DFT results

Calculations on orthorhombic MoInO$_{4}$ (space group Cmmm) with r2SCAN+U yield a unit-cell volume (12 atoms) of 144.6 Å³ and a volume per atom of 12.05 Å³.

Calculations on MgAg2GeSe4 (space group Ama2) with PBEsol yield a volume of the unit cell of 809.6 Å³ and a number of atoms in the cell of 32.

With r²SCAN, we obtain for tetragonal AlK$_{2}$H$_{5}$ (space group P4/mmm) a volume of the unit cell of 123.1 Å³, a number of atoms in the cell of 8 and a volume per atom of 15.39 Å³.

With HSE06+D3, we obtain for Nd₃AlTe₆ (space group Cmc2₁) a conventional cell volume of 1296 Å³, a number of formula units Z of 4 and a volume per atom of 32.39 Å³.

With PBEsol, we obtain for tetragonal Cd$_{2}$TeSe (space group P$\bar{4}$m2) a cell volume V of 124.6 Å³ and a number of atoms in the cell of 4.

Calculations on CsSc5S8 (space group C2/m) with r²SCAN yield a unit cell volume of 647.9 Å³, a number of atoms in the cell of 28 and a volume per atom of 23.14 Å³.

Calculations on BaSrV2O6 (space group P4/mmm) with r²SCAN yield a unit cell volume of 117.6 Å³ and a number of atoms in the cell of 10.

Calculations on spinel Co$_{3}$Se$_{4}$ (space group Fd$\bar{3}$m) with PBEsol yield a cell volume V (56 atoms) of 906.7 Å³.

Calculations on SbGa2P2As (space group Imm2) with revPBE yield a unit cell volume (12 atoms) of 313.9 Å³.

Calculations on cubic AlLaO$_{3}$ with PBEsol yield a cell volume of 53.82 Å³ and a number of atoms in the cell of 5.

With r²SCAN, we obtain for tetragonal CoTbSi (space group P4/nmm) a unit-cell volume of 105.5 Å³, a number of formula units Z of 2 and a volume per atom of 17.59 Å³.

Calculations on BiSbIn2O6 (space group R3) with MACE-MPA-0 (machine-learned potential) yield a unit cell volume (hexagonal axes, Z = 3) of 462.2 Å³.

With r2SCAN+U, we obtain for trigonal RuCoLiF$_{6}$ (space group P$\bar{3}$1c) a unit-cell volume (18 atoms) of 195.8 Å³.

Calculations on LiSi8 (space group R3m) with r²SCAN yield a volume of the unit cell (hexagonal axes) of 497.6 Å³, a number of formula units Z of 3 and a volume per atom of 18.43 Å³.

With rMS-RPBEl, we obtain for monoclinic Al$_{3}$GaN$_{3}$As (space group Pm) a unit cell volume (8 atoms) of 107.6 Å³.

Calculations on tetragonal BiLa$_{2}$Te (space group I4$_{1}$/amd) with r2SCAN+SOC yield a unit-cell volume of 568.4 Å³ and a number of formula units Z of 4.

Calculations on zinc-blende AlSb with PET-MAD-S 1.6 (machine-learned potential) yield a unit cell volume (Z = 4) of 236.5 Å³.

With PBE, we obtain for cubic VO a unit-cell volume of 73.04 Å³ and a number of atoms in the cell of 8.

With PET-OMAD-S (machine-learned potential), we obtain for HgZnSeTe (space group P3m1) a unit cell volume of 113.2 Å³ and a number of formula units Z of 1.

Calculations on In2Ga4O9 (space group P-3c1) with r²SCAN yield a volume of the conventional unit cell of 318.9 Å³, a number of atoms in the cell of 30 and a volume per atom of 10.63 Å³.

Calculations on inverse spinel SnZn$_{2}$O$_{4}$ (space group Imma) with r2SCAN+rVV10 yield a volume of the unit cell (28 atoms) of 322.8 Å³.

With mBEEF, we obtain for cubic PdSe$_{2}$ (space group Pa$\bar{3}$) a unit cell volume (12 atoms) of 240.2 Å³.

With HSE06, we obtain for RhGa3 (space group P42/mnm) a unit cell volume of 277.4 Å³ and a number of atoms in the cell of 16.

Calculations on Sc5Sb4Se (space group I4/m) with HISS yield a conventional cell volume (Z = 2) of 484.4 Å³.

Calculations on tetragonal MoCs$_{2}$OF$_{5}$ (space group I4mm) with CHGNet 0.3.0 (machine-learned potential) yield a cell volume V (18 atoms) of 407.0 Å³ and a volume per atom of 22.61 Å³.

With r2SCAN+rVV10, we obtain for GaCsSe$_{2}$-mC16 a conventional cell volume (Z = 4) of 532.3 Å³.

Calculations on orthorhombic PtPdTe$_{2}$ (space group Pmmm) with PBE yield a volume of the conventional unit cell of 112.8 Å³ and a number of formula units Z of 1.

With r²SCAN, we obtain for ZnSe (space group Fm-3m) a volume of the conventional unit cell of 150.3 Å³ and a number of formula units Z of 4.

Calculations on orthorhombic Al$_{2}$CS (space group Pna2$_{1}$) with r2SCAN+rVV10 yield a conventional cell volume of 242.7 Å³ and a number of formula units Z of 4.

Calculations on tetragonal Ru$_{2}$Mg$_{2}$As (space group P4/mbm) with r²SCAN yield a unit-cell volume of 165.6 Å³ and a number of atoms in the cell of 10.

Calculations on monoclinic TiZrHfN$_{3}$ (space group C2) with PET-OMat-S (machine-learned potential) yield a volume of the conventional unit cell (12 atoms) of 134.7 Å³.

Calculations on WMoS4 (space group Cm) with PBE+D3(BJ) yield a unit cell volume of 207.3 Å³ and a number of formula units Z of 2.